| formula | space group | theory | remark | B/G | longitudinal wave velocity [km s⁻¹] | transverse sound velocity [km s⁻¹] | average speed of sound [km s⁻¹] | ΘD [K] | glass limit of κ_lat [W/mK] | observed |
|---|---|---|---|---|---|---|---|---|---|---|
| Cu2AsO4 | #141 | r2SCAN meta-GGA | metallic, and in good metals electrons carry most of the heat | 2.95 | 4.66 | 2.25 | 2.53 | 336 | 1.0 | - |
| Mg2SbN | P63/mmc | r2SCAN meta-GGA | metallic, and in good metals electrons carry most of the heat | 2.06 | 5.37 | 2.91 | 3.25 | 379 | 0.95 | - |
| TiNbRh2 | P4/mmm | r2SCAN meta-GGA | metallic, and in good metals electrons carry most of the heat | 2.58 | 5.96 | 3.01 | 3.38 | 406 | 1.1 | - |
| CaTiTeO6 | #163 | r2SCAN meta-GGA | - | 2.06 | 6.39 | 3.47 | 3.87 | 493 | 1.4 | - |
| gallium(III) antimonide-I | - | r²SCAN+rVV10 | - | 1.60 | 4.28 | 2.50 | 2.77 | 270 | 0.55 | longitudinal speed of sound 4.26 km/s (298 K), transverse speed of sound 2.52 km/s, Debye temperature 266 K (zincblende, 300 K) |
| TaNb2Mn8Al | P3m1 | r2SCAN meta-GGA | metallic, and in good metals electrons carry most of the heat | 1.05 | 5.23 | 3.38 | 3.71 | 457 | 1.1 | - |
| Co3O3(PO4) | #160 | r²SCAN+U | - | 2.98 | 7.28 | 3.51 | 3.94 | 526 | 1.6 | - |
| Y3GaC | #74 | r2SCAN meta-GGA | metallic, and in good metals electrons carry most of the heat | 1.38 | 5.65 | 3.43 | 3.79 | 398 | 0.87 | - |